Simulation summary

Compound  Space group  Method  Optical dielectric constant (real part, 633 nm)  Imaginary dielectric function ε2(633 nm)
Sr2MgZn5  Cmcm  r²SCAN  -12  13
Au2AgGa  P4/mmm  r²SCAN  -14  16
Nb₅Ag  Cmmm  r²SCAN  -10  29
HfTi₂Mo  Immm  r²SCAN  4.0  22
ErMgAg  P-62m  r²SCAN  -12  18
Mg₂VIr₃  Cmmm  r²SCAN  12  32
PtAl₃  Cmcm  r²SCAN  -3.9  24
ZrNiSi₂  Immm  r²SCAN  6.5  20
Hf2RhGe2  P4/mbm  r²SCAN  8.9  19
Zr₆AgIn  Pm-3  r²SCAN  -17  23
MgPd₂Au  P4/mmm  r²SCAN  -4.4  24
Ru2P  Pnma  r²SCAN  2.8  32